{"compound": "Sm3Co3Ga", "space_group": "Cmcm, #63", "method": "r2SCAN meta-GGA", "maximum atomic-sphere spin moment excluding 4f moments [Bohr magnetons]": 1.48, "total energy of the lowest non-AM ordering minus that of the lowest AM ordering [meV per magnetic atom]": -95}